First-principles data

Compound, Space group, Functional, Result
tetragonal BaPbO3, -, DFT (r2SCAN), unit cell volume 315.2 Å³; number of formula units Z 4
MgZn5O6, C2/m, rigid-ion Morse (force field), cell volume (24 atoms) 219.1 Å³
VRuAg2, No. 129, PET-OMAD-S (machine-learned potential), cell volume 120.5 Å³; number of formula units Z 2; volume per atom 15.06 Å³
(H3O)PbI3, No. 173, DFT (r2SCAN), unit cell volume (16 atoms) 475.5 Å³; volume per atom 29.72 Å³
CoPtF6, No. 148, r²SCAN+U, "cell volume (hexagonal axes, 24 atoms) 295.9 Å³"
LaTi2GaC, No. 123, SCAN+rVV10, conventional cell volume 94.19 Å³; number of formula units Z 1; volume per atom 18.84 Å³
Cu8Ga7RhO16, No. 12, r²SCANh, unit cell volume (64 atoms) 698.2 Å³; volume per atom 10.91 Å³
Y4Sn3Ge, No. 8, DFT (PBEsol), cell volume V 407.7 Å³; number of formula units Z 2
ordered Mg0.5Zn0.5O, No. 160, PBE+D3, "unit cell volume (hexagonal axes, 12 atoms) 147.3 Å³"
CuAl2PN4, Pmn21, DFT (r2SCAN), unit cell volume (16 atoms) 160.5 Å³
Ba2ThZrO6, No. 225, hybrid DFT (HSE06), conventional cell volume 669.2 Å³; number of formula units Z 4
TlFeSbI6, P-1, r²SCAN+rVV10, conventional cell volume (18 atoms) 705.1 Å³; volume per atom 39.17 Å³
PdS, No. 194, DFT (PBEsol), unit cell volume (4 atoms) 62.92 Å³
NaLiB3O, I4/mmm, r²SCAN+rVV10, cell volume V (24 atoms) 220.6 Å³
SnGe3O8, No. 47, rigid-ion Morse (force field), volume of the unit cell 120.4 Å³; number of formula units Z 1
Cu3MgO4, P42/m, r²SCAN+U, volume of the conventional unit cell (16 atoms) 161.3 Å³